Task: estimate the PBEsol + spin-orbit coupling result for YScAu4 [#123].
Answer: phonon cutoff energy 30 meV

Q: What does r²SCAN give for Heusler Ni2ZrIn [#225]?
A: The phonon cutoff energy is 26 meV.

Task: estimate the PBEsol + spin-orbit coupling result for RhPtSb2 [P-3m1].
Answer: phonon cutoff energy 28 meV